Simulation summary

Crystal & Symmetry & Theory & Result \\
\hline
tetragonal Sc2Pt4Cu2B & I4/mmm & HSE06 & unit cell volume (18 atoms) 263.5 Å³ \\
cubic AsTe & Fm-3m & LDA & cell volume 203.1 Å³; number of formula units Z 4 \\
cubic Y2Ni2O7 & Fd-3m & PBEsol & cell volume 933.8 Å³; number of formula units Z 8; volume per atom 10.61 Å³ \\
rhombohedral YHf3N4 & R-3m & r2SCAN & volume of the unit cell (hexagonal axes) 293.0 Å³; number of formula units Z 3; volume per atom 12.21 Å³ \\